First-principles data

We ran TM on ordered NbW0.5Mo0.5 (P4mm, tetragonal) and found that its conventional cell volume is 66.51 Å³ and its number of atoms in the cell is 4.